crystal & space group & method & net moment [μB/atom] \\
\hline
Li3BiMnO6 & C2 & r²SCAN+U & 0.00 \\
SrRh2Ge4 & P63/mmc & r²SCAN & 0.00 \\